We ran HSE06 + spin-orbit coupling on the GaP1−xSbx (x = 0.5)–magnesium selenide heterointerface on InP(110) (remark: this method failed a lab check: barrier for electrons) and found that its electron barrier from the first layer into the second is 0.403 eV. We ran HSE06 + spin-orbit coupling on the indium arsenide–In0.8125Ga0.1875As0.0625P0.9375 heterointerface on InP(001) and found that its electron barrier from the first layer into the second is 0.496 eV, its hole barrier from the first layer into the second is 0.503 eV, its calculated first layer's gap is 0.319 eV and its calculated second layer's gap is 1.32 eV. When the InxAl1−xN (x = 0.125)–AlxGa1−xN (x = 0.5625) heterointerface on AlN(0001) is calculated with HSE06 + spin-orbit coupling, the electron barrier from the first layer into the second is 0.109 eV, the calculated first layer's gap is 4.462 eV and the calculated second layer's gap is 4.539 eV. When In0.25Al0.75P0.9375Sb0.0625/Al0.625Ga0.375As0.75P0.25 on GaAs(001) is calculated with HSE06 + spin-orbit coupling, the electron barrier from the first layer into the second is 0.237 eV, the hole barrier from the first layer into the second is -0.179 eV, the calculated first layer's gap is 1.86 eV and the calculated second layer's gap is 1.91 eV.